Computed values

DFT (r2SCAN) gives Ca4Pd7Au6 (Im-3m, no. 229) an elastic modulus c11 of 123 GPa, an elastic modulus c12 of 93.5 GPa and an elastic modulus c44 of 21.3 GPa.
DFT (r2SCAN) predicts that CoNb2S4 (Pnnm, no. 58) has an elastic modulus c44 of 67.2 GPa, an elastic modulus c55 of 78.7 GPa and an elastic modulus c66 of 67.6 GPa.
DFT (r2SCAN) gives CsKMo3O10 (P-1, no. 2) an elastic modulus c45 of -2.7 GPa, an elastic modulus c46 of 0.5 GPa and an elastic modulus c56 of -2.0 GPa.
DFT (r2SCAN) predicts that Hf3Mn2Si3 (Cmcm, no. 63) has an elastic modulus c11 of 183 GPa, an elastic modulus c12 of 105 GPa, an elastic modulus c13 of 80.2 GPa, an elastic modulus c22 of 216 GPa, an elastic modulus c23 of 85.2 GPa and an elastic modulus c33 of 303 GPa.
r2SCAN+rVV10 gives C9H13NO6S (P21, no. 4) an elastic modulus c44 of 6.2 GPa, an elastic modulus c55 of 5.8 GPa, an elastic modulus c66 of 11.6 GPa, an elastic modulus c15 of -0.4 GPa, an elastic modulus c25 of 2.1 GPa and an elastic modulus c35 of 5.6 GPa.
DFT (r2SCAN) predicts that CaAg4F6 (P1, no. 1) has an elastic modulus c24 of -7.9 GPa, an elastic modulus c25 of -3.5 GPa, an elastic modulus c26 of 3.5 GPa, an elastic modulus c34 of -8.9 GPa, an elastic modulus c35 of -0.9 GPa and an elastic modulus c36 of -5.4 GPa.
r2SCAN+rVV10 predicts that C6H8N10S2Zn (P-1, no. 2) has an elastic modulus c45 of 1.2 GPa, an elastic modulus c46 of 2.5 GPa and an elastic modulus c56 of -0.7 GPa.
r2SCAN+U predicts that MgVSiO5 (P1, no. 1) has an elastic modulus c44 of 85.5 GPa, an elastic modulus c55 of 77.0 GPa, an elastic modulus c66 of 65.0 GPa, an elastic modulus c14 of 14.4 GPa, an elastic modulus c15 of 31.8 GPa and an elastic modulus c16 of -22.1 GPa.
DFT (r2SCAN) gives La8RuAl2 (C2/m) an elastic modulus c44 of 13.7 GPa, an elastic modulus c55 of 18.1 GPa, an elastic modulus c66 of 22.6 GPa, an elastic modulus c15 of -4.9 GPa, an elastic modulus c25 of 6.7 GPa and an elastic modulus c35 of 0.8 GPa.
r2SCAN+rVV10 predicts that C11H12ClFN2O2 (P-1, no. 2) has an elastic modulus c24 of -2.0 GPa, an elastic modulus c25 of 3.4 GPa, an elastic modulus c26 of -10.3 GPa, an elastic modulus c34 of 0.4 GPa, an elastic modulus c35 of 8.0 GPa and an elastic modulus c36 of -0.9 GPa.
r2SCAN+rVV10 gives C4H7ON (P-1, no. 2) an elastic modulus c45 of 0.2 GPa, an elastic modulus c46 of -4.3 GPa and an elastic modulus c56 of -0.4 GPa.
DFT (r2SCAN) predicts that Pt3CuB (C2/m, no. 12) has an elastic modulus c11 of 329 GPa, an elastic modulus c12 of 179 GPa, an elastic modulus c13 of 126 GPa, an elastic modulus c22 of 313 GPa, an elastic modulus c23 of 131 GPa and an elastic modulus c33 of 315 GPa.